DFT (r2SCAN) run on Zr3Ti2Mn3 in P63/mmc, no. 194 finished: net moment per formula unit = 5.05 μB
OFR2 run on L21 Co2FeGa finished: net moment per formula unit = 5.02 μB